Computed values

According to vdW-DF2, Sn3Zn2SeTe4 (space group #160) has a density of electronic states g(E) within roughly 0.2 eV on either side of the Fermi level of 0.148 states/eV per atom.

At the r2SCAN level, HfCuSi2 (space group P4/nmm) shows a density of electronic states g(E) within roughly 0.2 eV on either side of the Fermi level of 0.374 states/eV per atom.